Computed values

A nanosheet of ordered FeS0.5Se0.5 (-1.5% uniaxial strain along a shortest lattice vector) was studied in PET-OMat-S+D3(BJ) (machine-learned potential), where its strain energy per atom equals 1.079 meV per atom and its uniaxial stress (tension positive) equals -0.701 N/m.
Within DFT (r2SCAN), Ti2PtPdSi4 [Pm, no. 6] (at 2.5 GPa) is found to have a DOS within ~0.2 eV of EF of 0.370 states/eV per atom.
Ni2Al [I4/mmm, no. 139] was studied in DFT (r2SCAN), where its ρ_calc equals 7.10 g/cm^3, its atomization energy per atom equals 4.73 eV per atom and its N(EF) equals 0.572 per eV per atom.
Ba(N3)2 [C2/m, no. 12] was studied in hybrid DFT (HSE06), where its heat of formation equals -0.08 eV per atom. In experiments on Ba(N3)2 (P21/m), the formation enthalpy is -22 kJ/mol, or -0.0326 eV/atom.
L11 PtCu [R-3m, no. 166] (+2% biaxial strain in the (0001) plane) was studied in DFT (r2SCAN), where its lowest ω_opt(Γ) (< 0 if imaginary) equals 118.1 cm-1.
Na2Sn2S3 [C2/c, no. 15] was studied in r2SCAN+rVV10, where its calculated energy gap equals 1.16 eV.
Within SevenNet-l3i5 (machine-learned potential), hcp Mg [P63/mmc] (+1.5% biaxial strain in the (0001) plane, other dimensions held) is found to have a lowest ω_opt(Γ) (< 0 if imaginary) of 110.1 cm-1.
NaOCN [Pnma, no. 62] was studied in DFT (r2SCAN), where its heat of formation equals -1.05 eV per atom.
Within DFT-PBE, KCu4P2 [R-3m, no. 166] is found to have a heat of formation of -0.21 eV per atom.
Sr3Ir4Ga4 [I-43m, no. 217] was studied in DFT (r2SCAN), where its ρ_calc equals 9.35 g/cm^3, its atomization energy per atom equals 4.74 eV per atom and its N(EF) equals 0.50 per eV per atom.
Rh3Te2 [Cmcm, no. 63] was studied in DFT (r2SCAN), where its heat of formation equals -0.28 eV per atom.
CsSn2Cl5 [I4/mcm] was studied in DD-r2SCANH with spin-orbit coupling, where its calculated energy gap equals 4.80 eV.
Within DFT-PBE, Cs4Pd2Sn9 [I4, no. 79] is found to have a ρ_calc of 3.97 g/cm^3, a ΔE vs. competing phases of 22 meV per atom and an atomization energy per atom of 2.90 eV per atom.
Ca2CoTaO6 [P21/c, no. 14] was studied in DFT-PBE, where its ρ_calc equals 6.13 g/cm^3, its ΔE vs. competing phases equals 39 meV per atom and its atomization energy per atom equals 6.09 eV per atom.
Ga4Si7Se4 [C2] was studied in DFT-PBE, where its net magnetization equals 0.00 μB per atom.
Within DFT-PBE, Cs3Ca2H7 [I4/mmm, no. 139] is found to have an atomic volume of 22.1 Å3/atom.